Computed values

r²SCAN gives Ca3PdN [Pmma] a Vzz at the N nucleus of 0.35 ×10²¹ V/m², an EFG asymmetry parameter η at the N site of 0.68, a magnitude of the N quadrupole coupling constant of 0.175 MHz and a frequency of the uppermost N NQR line of 0.161 MHz.

r²SCAN gives LiBiF6 [R-3] a Vzz at the Li nucleus of -0.017 ×10²¹ V/m², an EFG asymmetry parameter η at the Li site of 0.00, a magnitude of the Li quadrupole coupling constant of 0.016 MHz, a frequency of the uppermost Li NQR line of 0.008 MHz, a Vzz at the Bi nucleus of -1.49 ×10²¹ V/m² and an EFG asymmetry parameter η at the Bi site of 0.00.

r²SCAN+rVV10 gives MnIn2Se2S2 [R3m] a Vzz at the Mn nucleus of 6.86 ×10²¹ V/m², an EFG asymmetry parameter η at the Mn site of 0.05, a magnitude of the Mn quadrupole coupling constant of 54.7 MHz and a frequency of the uppermost Mn NQR line of 16.4 MHz.

r²SCAN gives BaAuIn2Sn [I4mm] a Vzz at the Ba nucleus of 5.92 ×10²¹ V/m², an EFG asymmetry parameter η at the Ba site of 0.00, a magnitude of the Ba quadrupole coupling constant of 33.8 MHz, a frequency of the uppermost Ba NQR line of 16.9 MHz, a Vzz at the In nucleus of 9.58 ×10²¹ V/m² and an EFG asymmetry parameter η at the In site of 0.58.

r²SCAN gives Li5ScO4 [P2/m] a Vzz at the Sc nucleus of -3.26 ×10²¹ V/m², an EFG asymmetry parameter η at the Sc site of 0.56, a magnitude of the Sc quadrupole coupling constant of 17.3 MHz and a frequency of the uppermost Sc NQR line of 3.60 MHz.

r²SCAN gives Rb3NbF7 [Cm] a Vzz at the Nb nucleus of -18.2 ×10²¹ V/m², an EFG asymmetry parameter η at the Nb site of 0.12, a magnitude of the Nb quadrupole coupling constant of 141 MHz and a frequency of the uppermost Nb NQR line of 23.4 MHz.

r²SCAN predicts that Zr2Cr4Si5 [Ibam] has a Vzz at the Zr nucleus of -3.14 ×10²¹ V/m², an EFG asymmetry parameter η at the Zr site of 0.43, a magnitude of the Zr quadrupole coupling constant of 13.3 MHz and a frequency of the uppermost Zr NQR line of 3.87 MHz.

r²SCAN gives SrZnAsO [P-3m1] a Vzz at the O nucleus of 4.16 ×10²¹ V/m², an EFG asymmetry parameter η at the O site of 0.00, a magnitude of the O quadrupole coupling constant of 2.57 MHz and a frequency of the uppermost O NQR line of 0.772 MHz.

r²SCAN predicts that Sc2Co2Ge [C2/c] has a Vzz at the Sc nucleus of 2.67 ×10²¹ V/m², an EFG asymmetry parameter η at the Sc site of 0.89, a magnitude of the Sc quadrupole coupling constant of 14.2 MHz, a frequency of the uppermost Sc NQR line of 2.79 MHz, a Vzz at the Co nucleus of -1.45 ×10²¹ V/m² and an EFG asymmetry parameter η at the Co site of 0.20.

r²SCAN gives CaLa2B10O19 [C2] a Vzz at the Ca nucleus of -3.19 ×10²¹ V/m², an EFG asymmetry parameter η at the Ca site of 0.43, a magnitude of the Ca quadrupole coupling constant of 3.15 MHz, a frequency of the uppermost Ca NQR line of 0.662 MHz, a Vzz at the La nucleus of -9.99 ×10²¹ V/m² and an EFG asymmetry parameter η at the La site of 0.42.

r²SCAN gives Fe3Al2Si [P6_3/mmc] a Vzz at the Fe nucleus of -6.92 ×10²¹ V/m², an EFG asymmetry parameter η at the Fe site of 0.04, a Vzz at the Al nucleus of -1.66 ×10²¹ V/m², an EFG asymmetry parameter η at the Al site of 0.00, a magnitude of the Al quadrupole coupling constant of 5.88 MHz and a frequency of the uppermost Al NQR line of 1.76 MHz.

r²SCAN gives Sc3Ni2Al7 [R-3m] a Vzz at the Ni nucleus of 1.10 ×10²¹ V/m², an EFG asymmetry parameter η at the Ni site of 0.00, a magnitude of the Ni quadrupole coupling constant of 4.30 MHz and a frequency of the uppermost Ni NQR line of 2.15 MHz.

r²SCAN predicts that Pt2Cu3Ga [Pmm2] has a Vzz at the Ga nucleus of 7.81 ×10²¹ V/m², an EFG asymmetry parameter η at the Ga site of 0.09, a magnitude of the Ga quadrupole coupling constant of 32.3 MHz and a frequency of the uppermost Ga NQR line of 16.2 MHz.

r²SCAN predicts that ZrAg2 [P6/mmm] has a Vzz at the Zr nucleus of 5.73 ×10²¹ V/m², an EFG asymmetry parameter η at the Zr site of 0.00, a magnitude of the Zr quadrupole coupling constant of 24.4 MHz, a frequency of the uppermost Zr NQR line of 7.31 MHz, a Vzz at the Ag nucleus of 7.69 ×10²¹ V/m² and an EFG asymmetry parameter η at the Ag site of 0.00.

r²SCAN gives Zr2FeIr3Si4 [P-4m2] a Vzz at the Zr nucleus of 5.03 ×10²¹ V/m², an EFG asymmetry parameter η at the Zr site of 0.06, a magnitude of the Zr quadrupole coupling constant of 21.4 MHz, a frequency of the uppermost Zr NQR line of 6.41 MHz, a Vzz at the Fe nucleus of 4.93 ×10²¹ V/m² and an EFG asymmetry parameter η at the Fe site of 0.17.

r²SCAN gives strontium zinc oxysulfide (SrZnOS) [P2_12_12_1] a Vzz at the Sr nucleus of -6.55 ×10²¹ V/m², an EFG asymmetry parameter η at the Sr site of 0.29, a magnitude of the Sr quadrupole coupling constant of 48.3 MHz, a frequency of the uppermost Sr NQR line of 8.00 MHz, a Vzz at the Zn nucleus of -3.56 ×10²¹ V/m² and an EFG asymmetry parameter η at the Zn site of 0.70.

r²SCAN predicts that CdRhF6 [R-3] has a Vzz at the Cd nucleus of -1.17 ×10²¹ V/m², an EFG asymmetry parameter η at the Cd site of 0.00, a Vzz at the Rh nucleus of 24.3 ×10²¹ V/m², an EFG asymmetry parameter η at the Rh site of 0.00, a Vzz at the F nucleus of 17.4 ×10²¹ V/m² and an EFG asymmetry parameter η at the F site of 0.11.

r²SCAN+rVV10 gives C16H28Cl6MnN4 [P-1] a Vzz at the Mn nucleus of 2.52 ×10²¹ V/m², an EFG asymmetry parameter η at the Mn site of 0.66, a magnitude of the Mn quadrupole coupling constant of 20.1 MHz and a frequency of the uppermost Mn NQR line of 5.62 MHz.

r²SCAN predicts that BaCaGe [P4/nmm] has a Vzz at the Ba nucleus of 2.88 ×10²¹ V/m², an EFG asymmetry parameter η at the Ba site of 0.00, a magnitude of the Ba quadrupole coupling constant of 16.4 MHz, a frequency of the uppermost Ba NQR line of 8.20 MHz, a Vzz at the Ca nucleus of 0.87 ×10²¹ V/m² and an EFG asymmetry parameter η at the Ca site of 0.00.

r²SCAN predicts that NbPd2Pt9 [P4/mmm] has a Vzz at the Nb nucleus of -1.95 ×10²¹ V/m², an EFG asymmetry parameter η at the Nb site of 0.00, a magnitude of the Nb quadrupole coupling constant of 15.1 MHz, a frequency of the uppermost Nb NQR line of 2.51 MHz, a Vzz at the Pd nucleus of -1.66 ×10²¹ V/m² and an EFG asymmetry parameter η at the Pd site of 0.00.

r²SCAN gives Sc4HfAl3 [P4/mmm] a Vzz at the Hf nucleus of 11.8 ×10²¹ V/m², an EFG asymmetry parameter η at the Hf site of 0.00, a magnitude of the Hf quadrupole coupling constant of 961 MHz and a frequency of the uppermost Hf NQR line of 206 MHz.

r²SCAN gives Ba2CdSi2O7 [P-42_1m] a Vzz at the Ba nucleus of -9.02 ×10²¹ V/m², an EFG asymmetry parameter η at the Ba site of 0.01, a magnitude of the Ba quadrupole coupling constant of 51.5 MHz, a frequency of the uppermost Ba NQR line of 25.7 MHz, a Vzz at the Cd nucleus of 10.1 ×10²¹ V/m² and an EFG asymmetry parameter η at the Cd site of 0.00.

r²SCAN predicts that RaPdF4 [Cmc2_1] has a Vzz at the Ra nucleus of 30.6 ×10²¹ V/m² and an EFG asymmetry parameter η at the Ra site of 0.39.

r²SCAN+rVV10 gives Tl3CeBi2S6 [C2/m] a Vzz at the Bi nucleus of -1.25 ×10²¹ V/m², an EFG asymmetry parameter η at the Bi site of 0.49, a magnitude of the Bi quadrupole coupling constant of 12.7 MHz and a frequency of the uppermost Bi NQR line of 2.08 MHz.